PbCo₂Mn (Fm3̄m) was studied in r2SCAN meta-GGA, where its conventional cell volume (16 atoms) equals 225.0 Å³. Ti2ZnAl (I4/mmm) was studied in HSE12, where its conventional cell volume equals 125.3 Å³ and its number of atoms in the cell equals 8. Bi3Zn2Ta3O14 (R-3m) was studied in r2SCAN meta-GGA, where its conventional cell volume (hexagonal axes, 66 atoms) equals 847.4 Å³. Within r2SCAN meta-GGA, copper aluminium diselenide (R3m) is found to have a conventional cell volume (hexagonal axes, 12 atoms) of 261.8 Å³. NbCo2Al3 (P4/mmm) was studied in DFT-LDA, where its conventional cell volume equals 75.93 Å³, its number of atoms in the cell equals 6 and its volume per atom equals 12.65 Å³. Within r²SCAN+rVV10, hydrogen chloride (P6₃/m) is found to have a conventional cell volume of 226.3 Å³ and a number of atoms in the cell of 12. FrRb2I3 (P-3m1) was studied in PET-MAD-S 1.6 (machine-learned potential), where its conventional cell volume equals 329.3 Å³ and its number of atoms in the cell equals 6. Within HSEsol+SOC, SnGa₂S (I4̄2d) is found to have a conventional cell volume of 388.6 Å³ and a number of atoms in the cell of 16.